Simulation summary

When Pd5PtAs [P4/mmm] is calculated with r²SCAN, the elastic constant (C11) is 228 GPa, the elastic constant (C12) is 168 GPa, the elastic constant (C13) is 149 GPa, the elastic constant (C33) is 240 GPa, the elastic constant (C44) is 59.7 GPa and the elastic constant (C66) is 80.8 GPa.

We ran r²SCAN on V4Fe2N [Fd-3m] and found that its elastic constant (C11) is 390 GPa, its elastic constant (C12) is 104 GPa and its elastic constant (C44) is 123 GPa.

We ran r²SCAN+rVV10 on C20H12Cd3N2O12 [#2] and found that its elastic constant (C44) is 31.5 GPa, its elastic constant (C55) is 30.0 GPa, its elastic constant (C66) is 25.7 GPa, its elastic constant (C14) is -6.6 GPa, its elastic constant (C15) is -16.2 GPa and its elastic constant (C16) is -10.4 GPa.

When ordered ScHf0.5Zr0.5As2 [#10] is calculated with r²SCAN, the elastic constant (C11) is 195 GPa, the elastic constant (C12) is 55.4 GPa, the elastic constant (C13) is 76.9 GPa, the elastic constant (C22) is 196 GPa, the elastic constant (C23) is 77.3 GPa and the elastic constant (C33) is 173 GPa.

We ran r²SCAN on Au2IrSc5 [#55] and found that its elastic constant (C44) is 41.9 GPa, its elastic constant (C55) is 42.5 GPa and its elastic constant (C66) is 32.1 GPa.

When MgAgAuIn [F-43m] is calculated with r²SCAN, the elastic constant (C11) is 96.8 GPa, the elastic constant (C12) is 88.4 GPa and the elastic constant (C44) is 52.4 GPa.

When AuPtNi2Sc4 [#166] is calculated with r²SCAN, the elastic constant (C11) is 182 GPa, the elastic constant (C12) is 94.2 GPa, the elastic constant (C13) is 93.0 GPa, the elastic constant (C33) is 178 GPa and the elastic constant (C44) is 44.9 GPa.

We ran r²SCAN+U on TiFe3O6 [#1] and found that its elastic constant (C44) is 64.9 GPa, its elastic constant (C55) is 78.4 GPa, its elastic constant (C66) is 87.5 GPa, its elastic constant (C14) is 12.0 GPa, its elastic constant (C15) is 7.9 GPa and its elastic constant (C16) is 0.1 GPa.

We ran r²SCAN on Fe5CuAl6 [Cmmm] and found that its elastic constant (C11) is 203 GPa, its elastic constant (C12) is 121 GPa, its elastic constant (C13) is 98.2 GPa, its elastic constant (C22) is 206 GPa, its elastic constant (C23) is 94.5 GPa and its elastic constant (C33) is 194 GPa.

When Nb2Ca2O7 [#4] is calculated with r²SCAN, the elastic constant (C44) is 41.1 GPa, the elastic constant (C55) is 66.3 GPa, the elastic constant (C66) is 91.4 GPa, the elastic constant (C15) is -0.1 GPa, the elastic constant (C25) is -1.4 GPa and the elastic constant (C35) is -0.2 GPa.

When Rh4ScLa2Sb3 [#115] is calculated with r²SCAN, the elastic constant (C11) is 159 GPa, the elastic constant (C12) is 72.4 GPa, the elastic constant (C13) is 113 GPa, the elastic constant (C33) is 154 GPa, the elastic constant (C44) is 26.0 GPa and the elastic constant (C66) is 36.1 GPa.

We ran r²SCAN on AuPdTeO6 [#15] and found that its elastic constant (C11) is 263 GPa, its elastic constant (C12) is 131 GPa, its elastic constant (C13) is 85.4 GPa, its elastic constant (C22) is 226 GPa, its elastic constant (C23) is 68.9 GPa and its elastic constant (C33) is 128 GPa.